HSEsol run on triclinic Ba2Al6S11 (P1) finished: conventional cell volume (19 atoms) = 426.4 Å³
PET-OMat-S (machine-learned potential) run on tetragonal HgZn4Te5 (I-4m2) finished: volume of the unit cell = 618.5 Å³, number of formula units Z = 2, volume per atom = 30.93 Å³
revTPSS run on cubic FeCo4Al3 (Im-3m) finished: unit cell volume (16 atoms) = 178.7 Å³
hybrid DFT (HSE06) run on InAl3P2Sb2 (P3m1) finished: unit cell volume = 208.4 Å³, number of formula units Z = 1
DFT (r2SCAN) run on monoclinic Tm3Sc2Ru2 (C2/c) finished: unit cell volume (Z = 4) = 643.7 Å³, volume per atom = 22.99 Å³
DFT (r2SCAN) run on Sr2Bi2O2Te3 (C2/m) finished: cell volume V = 515.3 Å³, number of formula units Z = 2
DFT-PBEsol run on monoclinic Sc2Cr2CSi2 (C2/m) finished: unit cell volume = 194.8 Å³, number of atoms in the cell = 14
DFT (r2SCAN) run on tetragonal ScTiRuIn (P4mm) finished: conventional cell volume (Z = 1) = 72.28 Å³
r2SCANh run on SrCaAs (I4/mmm) finished: conventional cell volume (Z = 4) = 359.9 Å³
DFT (r2SCAN) run on rhombohedral TiSnS2 (R-3m) finished: unit cell volume (hexagonal axes) = 254.5 Å³, number of atoms in the cell = 12, volume per atom = 21.21 Å³
SevenNet-l3i5 (machine-learned potential) run on In3AlN2As2 (Cm) finished: volume of the unit cell (16 atoms) = 320.6 Å³
DFT (r2SCAN) run on trigonal TaNi3Ga2 (P-3m1) finished: cell volume V (6 atoms) = 76.44 Å³
hybrid DFT (HSE06) run on hexagonal MgZnSn3O8 (P63mc) finished: unit-cell volume = 314.6 Å³, number of formula units Z = 2
r2SCAN+U run on FrMnF3 (P63/mmc) finished: cell volume (Z = 4) = 362.4 Å³
DFT-PBE run on rhombohedral Pd3PtAl3Ge (R3) finished: cell volume V (hexagonal axes, 24 atoms) = 361.1 Å³
DFT (r2SCAN) run on tetragonal Tm2Au2In (P4/mbm) finished: unit cell volume = 223.5 Å³, number of atoms in the cell = 10, volume per atom = 22.35 Å³
GFN1-xTB (tight binding) run on trigonal Si3Ge2Sn (P3m1) finished: unit cell volume = 291.5 Å³, number of atoms in the cell = 12, volume per atom = 24.30 Å³
MACE-MPA-0 (machine-learned potential) run on Zn5S3Se2 (R3m) finished: conventional cell volume (hexagonal axes, 30 atoms) = 649.1 Å³, volume per atom = 21.64 Å³
DFT (r2SCAN) run on orthorhombic PtSi (Pnma) finished: volume of the unit cell (Z = 4) = 120.6 Å³, volume per atom = 15.08 Å³
DFT-PBEsol run on orthorhombic Y2Pt2Ag (Immm) finished: volume of the unit cell = 206.6 Å³, number of formula units Z = 2, volume per atom = 20.66 Å³
DFT (r2SCAN) run on hexagonal Hf2Zr3RhSb3 (P63/mcm) finished: volume of the conventional unit cell (Z = 2) = 376.4 Å³
hybrid DFT (HSE06) run on hexagonal Mg3PN3 (P63/mmc) finished: volume of the unit cell (14 atoms) = 180.7 Å³
r2SCAN+rVV10 run on orthorhombic HgZn2Te2Se (Cmc21) finished: cell volume = 677.0 Å³, number of formula units Z = 4
PET-OMat-S (machine-learned potential) run on cubic CoRh7 (Fm-3m) (remark: not the ground state) finished: cell volume V (32 atoms) = 439.6 Å³, volume per atom = 13.74 Å³
DFT-PBEsol run on rhombohedral Ta2VMo3 (R-3m) finished: volume of the conventional unit cell (hexagonal axes, Z = 3) = 290.4 Å³
DFT (r2SCAN) run on Li12O5N2 (Pmmm) finished: volume of the unit cell (19 atoms) = 160.4 Å³, volume per atom = 8.440 Å³
MACE-MPA-0 (machine-learned potential) run on tetragonal ordered Na3OBr0.5I0.5 (P4/mmm) finished: cell volume V (10 atoms) = 210.7 Å³
SCAN run on KCu4S3 (P4/mmm) finished: unit cell volume = 136.6 Å³, number of formula units Z = 1
PET-OMat-S (machine-learned potential) run on Cu (I4/mmm) finished: unit-cell volume = 23.69 Å³, number of atoms in the cell = 2
Stillinger-Weber (force field) run on ZnHgSTe (R3m) finished: unit cell volume (hexagonal axes) = 319.2 Å³, number of formula units Z = 3
DFT (r2SCAN) run on Mn8Co13Sb8 (F-43m) finished: volume of the conventional unit cell (116 atoms) = 1659 Å³
DFT (r2SCAN) run on rhombohedral Ti2V4CoGa3 (R-3m) finished: volume of the conventional unit cell (hexagonal axes) = 425.1 Å³, number of formula units Z = 3